{"formula": "CaYPt2(110) slab", "sg": "Fm-3m, No. 225", "case": "9.7 Å thick layer", "xc": "r²SCAN+SOC", "remark": "doubtful", "density of states N(E) averaged over approximately EF ± 0.2 eV [states/eV per atom]": 0.459}
{"formula": "Tl3Mn2VF9", "sg": "P-3m1", "xc": "r²SCAN+U", "atomic volume [A^3/atom]": 15}
{"formula": "C28H26N4O8", "sg": "P-1, No. 2", "xc": "r²SCAN+rVV10", "me* at 8° from [110] [m₀]": 8.2, "me* at 19° from [1−10] [m₀]": 13}
{"formula": "InSb2S4Cl", "sg": "C2/m, No. 12", "case": "S_Cl center, in the growth limit that most favours this defect", "xc": "r²SCAN+rVV10 with HSE06 band edges", "defect formation energy of the +1 charge state for EF at the valence band edge [eV]": 1.35, "defect formation energy of the 0 charge state for EF at the valence band edge [eV]": 1.22, "defect formation energy of the -1 charge state for EF at the valence band edge [eV]": 1.24}
{"formula": "BiGaAl2S6", "sg": "C2/c, No. 15", "xc": "r²SCAN+rVV10", "second-order elastic constant C11 [GPa]": 21.5, "second-order elastic constant C12 [GPa]": 9.5, "second-order elastic constant C13 [GPa]": 15.8, "second-order elastic constant C22 [GPa]": 48.5, "second-order elastic constant C23 [GPa]": 22.7, "second-order elastic constant C33 [GPa]": 60.1}
{"formula": "Ba2LaRuO6", "sg": "P-1", "case": "Cl substituting for O (site 1 of 3), 1 in 24", "xc": "DFT (r2SCAN)", "remark": "not the ground state", "unit-cell edge length a [angstrom]": 6.158, "length of lattice vector b [angstrom]": 6.134, "length of lattice vector c [angstrom]": 6.060, "⟨dNN⟩ at the dopant site [angstrom]": 2.399, "change in cell volume per atom [%]": 1.811}
{"formula": "MnGa2O4", "sg": "Fd-3m, No. 227", "case": "at a temperature of 300 K", "xc": "r²SCAN+U", "median MFP of heat-carrying phonons [nm]": 110, "median group velocity vg of the heat carriers [km s⁻¹]": 3.6, "median phonon scattering time for heat-carrying modes [ps]": 24}
{"formula": "Fm-3m Au(111) on Fm-3m K2O(111)", "xc": "r²SCAN+rVV10", "remark": "this method failed a lab check: work of separation", "work of separation [J/m^2]": 0.661}
{"formula": "BaPd5Sn3", "sg": "Cmcm, No. 63", "xc": "DFT (r2SCAN)", "ε′(633 nm)": -6.1, "imaginary part of the dielectric constant at a wavelength of 633 nm": 15}
{"formula": "BaAg2SnTeSe3", "sg": "P1, No. 1", "xc": "r²SCAN+rVV10", "second-order elastic constant C24 [GPa]": 3.9, "second-order elastic constant C25 [GPa]": -4.3, "second-order elastic constant C26 [GPa]": -3.8, "second-order elastic constant C34 [GPa]": 5.0, "second-order elastic constant C35 [GPa]": -5.5, "second-order elastic constant C36 [GPa]": -1.8}
{"formula": "In5Zn", "sg": "Pmma, No. 51", "xc": "optPBE-vdW", "density of states N(E) averaged over approximately EF ± 0.4 eV [states/eV per atom]": 0.424}
{"formula": "wurtzite AlN", "sg": "P63mc", "case": "C on N's site next to a vacancy of Al", "xc": "hybrid DFT (HSE06)", "remark": "C_N–v_Al(0) can rearrange into a lower defect; C_N–v_Al can rearrange into a lower defect", "metastable (+/0) CTL above the VBM [eV]": 2.01, "metastable (+/0) CTL below the CBM [eV]": 3.59, "metastable (0/-) CTL above the VBM [eV]": 2.77, "metastable (0/-) CTL below the CBM [eV]": 2.83}
{"formula": "Sr2Au4ZnAl3", "sg": "P-4m2, No. 115", "xc": "DFT (r2SCAN)", "DOS at the Fermi level [per eV per atom]": 0.48}
{"formula": "CaLa2ZnN", "sg": "P4/mmm", "xc": "r²SCAN+rVV10", "ε2 at 0.5 eV excluding the intraband (Drude) term": 36, "ε2 at 0.75 eV excluding the intraband (Drude) term": 22, "ε2 at 1 eV excluding the intraband (Drude) term": 16, "ε2 at 1.25 eV excluding the intraband (Drude) term": 10, "ε2 at 1.5 eV excluding the intraband (Drude) term": 13, "ε2 at 2 eV excluding the intraband (Drude) term": 12}
{"formula": "Sr2Pd", "sg": "I4/mmm, No. 139", "xc": "hybrid DFT (HSE06)", "lowest optical phonon frequency at Γ (imaginary shown as negative) [1/cm]": 50.95}
{"formula": "SnSbSe3", "sg": "R3m, No. 160", "xc": "r²SCAN+rVV10", "energy per unit area required to peel a layer from the bulk [meV Å⁻²]": 21.4, "E_exfol/atom [meV per atom]": 59, "N(EF) of the monolayer [per eV per atom]": 0.49, "vacuum level shift ΔE_vac across the layer [eV]": 0.09, "overall nucleus-to-nucleus thickness of the 2D sheet [angstrom]": 6.87}
{"formula": "La2YMg", "sg": "P4mm, No. 99", "xc": "DFT (r2SCAN)", "average net Bader charge per La atom [e]": 0.18, "average net Bader charge per Y atom [e]": 0.50, "average net Bader charge per Mg atom [e]": -0.81}
{"formula": "Hf2Si(101) slab", "sg": "Fddd, No. 70", "xc": "DFT (r2SCAN)", "WF [eV]": 4.2}
{"formula": "PbAlO(BO3)", "sg": "Pnma", "xc": "a search for surface states (r²SCAN)", "remark": "may differ on a face or cut of like energy", "theoretical intrusion of empty surface bands into the bulk gap [eV]": 0.00, "theoretical in-gap extent of occupied surface states above the bulk VBM [eV]": 1.48, "theoretical portion of the bandgap spanned by surface states [eV]": 1.48}
{"formula": "Cu2Al", "sg": "Cmcm, No. 63", "xc": "DFT (r2SCAN)", "EPC constant λ": 0.271, "300 K electron mean free path [nm]": 19.20}
{"formula": "C8N2F4", "sg": "P2_12_12_1, No. 19", "xc": "r²SCAN+rVV10", "number of electrons in occupied 2p states per C atom": 2.4, "centroid of the occupied C 2p PDOS (E_VBM = 0) [eV]": -5.28, "number of electrons in occupied 2p states per N atom": 3.5, "centroid of the occupied N 2p PDOS (E_VBM = 0) [eV]": -2.66, "number of electrons in occupied 2p states per F atom": 5.2, "centroid of the occupied F 2p PDOS (E_VBM = 0) [eV]": -5.82}
{"formula": "MgRhPd2B", "sg": "P4/mmm, No. 123", "xc": "DFT (r2SCAN)", "ρλ along the worst axis [×10⁻¹⁶ Ω m²]": 162}
{"formula": "Na2TeI6", "sg": "R-3, No. 148", "xc": "r²SCAN+rVV10", "E above hull [meV per atom]": 0.0, "cohesive energy of the solid [eV per atom]": 2.23, "density [g/cm3]": 4.52, "ΔHf (incl. SOC) [eV per atom]": -0.719}
{"formula": "CdZn7Se8", "sg": "F-43m", "xc": "r²SCAN+rVV10", "density [g/cm3]": 5.38, "E_compound − E_competing phases [meV per atom]": 11, "cohesive energy of the solid [eV per atom]": 2.96}
{"formula": "Sm3NiAlS7", "sg": "P6_3, No. 173", "case": "at a temperature of 600 K", "xc": "DFT (r2SCAN)", "phonon thermal conductivity along the a axis [W m-1 K-1]": 0.85, "lattice thermal conductivity along the b axis [W m-1 K-1]": 0.85, "lattice thermal conductivity along [001] [W m-1 K-1]": 1.3}
{"formula": "Ba2YO3F", "sg": "P4/nmm, No. 129", "xc": "DFT (r2SCAN)", "me* [m₀]": 0.69}
{"formula": "CsCoCl3·2H2O", "sg": "Pcca, No. 54", "xc": "r²SCAN+U", "second-order elastic constant C11 [GPa]": 61.1, "second-order elastic constant C12 [GPa]": 11.0, "second-order elastic constant C13 [GPa]": 16.2, "second-order elastic constant C22 [GPa]": 28.6, "second-order elastic constant C23 [GPa]": 8.7, "second-order elastic constant C33 [GPa]": 38.1}
{"formula": "Sr2AlTaO6", "sg": "P4/mmm, No. 123", "case": "P4/mmm chemical order, 67% hetero-pairs", "xc": "DD-RSH-CAM", "onset of the high-absorption region (α ≥ 10/μm) [eV]": 6.138, "reflectance (589 nm) [%]": 10.22, "index of refraction at 589 nm": 1.940, "k (589 nm)": 0.000, "index of refraction at 193 nm": 2.502, "k (193 nm)": 0.329}
{"formula": "Sr3Pd3Zn", "sg": "Cmcm", "case": "(100) surface, ending in Sr3Pd3Zn over Sr3Pd3Zn", "xc": "DFT (r2SCAN)", "average surface stress (fxx + fyy)/2 (positive in tension) [N/m]": 0.9}
{"formula": "Cu6Ga", "sg": "R-3, No. 148", "xc": "DFT (r2SCAN)", "principal component of the electric field gradient at the copper site [×10²¹ V/m²]": 1.38, "asymmetry parameter η of the Cu EFG tensor": 0.55, "size of the Cu NMR quadrupolar coupling CQ [MHz]": 7.32, "highest zero-field quadrupole resonance frequency of the Cu nuclei [MHz]": 3.84, "principal component of the electric field gradient at the gallium site [×10²¹ V/m²]": 2.25, "asymmetry parameter η of the Ga EFG tensor": 0.00}
{"formula": "Sc2SeS2", "sg": "Immm", "case": "holes", "xc": "r²SCAN + spin-orbit coupling", "maximum S²σ/τ at 300 K for abs(S) ≥ 100 μV/K [×10¹⁰ W/(m K² s)]": 11}
{"formula": "Ta3S2", "sg": "Aem2", "xc": "r²SCAN + spin-orbit coupling", "remark": "The undoped crystal's own electrons and holes change the coefficient by 10 μV/K or more up to 10²⁰ per cm³ at 300 K, up to 10²⁰ at 600 K and up to 10²¹ at 900 K, and the second set's often at heavier doping and lower temperature too. Those values hang on the overlap, and on giving electrons and holes the same relaxation time. r2SCAN can close a real gap. HSE06 gives these bands no gap", "ni at 300 K [cm^-3]": 6.4e+19, "ni at 600 K [cm^-3]": 1.4e+20, "ni at 900 K [cm^-3]": 2.4e+20}